Q: What does r2SCAN meta-GGA give for perovskite CaNbO3 (calculated at 600 K)?
A: The upper cut-off frequency enclosing 50% of the integrated spectral thermal conductivity κ(ω) is 89 cm-1 and the upper cut-off frequency enclosing 90% of the integrated spectral thermal conductivity κ(ω) is 317 cm-1.

Task: estimate the r2SCAN meta-GGA result for LaGaOSe2 (Pca21) (calculated at 300 K).
Answer: upper cut-off frequency enclosing 50% of the integrated spectral thermal conductivity κ(ω) 48 cm-1 and upper cut-off frequency enclosing 90% of the integrated spectral thermal conductivity κ(ω) 166 cm-1

Task: estimate the r2SCAN meta-GGA result for CaCuSi4O10 (P4/ncc) (calculated at 300 K).
Answer: upper cut-off frequency enclosing 50% of the integrated spectral thermal conductivity κ(ω) 107 cm-1 and upper cut-off frequency enclosing 90% of the integrated spectral thermal conductivity κ(ω) 402 cm-1

Task: estimate the r2SCAN meta-GGA result for alpha-Ga4GeO8 (calculated at 600 K).
Answer: upper cut-off frequency enclosing 50% of the integrated spectral thermal conductivity κ(ω) 83 cm-1 and upper cut-off frequency enclosing 90% of the integrated spectral thermal conductivity κ(ω) 235 cm-1